Calculated properties

r2SCAN predicts that Ta$_4$NbMo$_3$ in Pmmm has a Re(ε) at 633 nm of -3.0 and an imaginary permittivity ε″ at 633 nm of 16.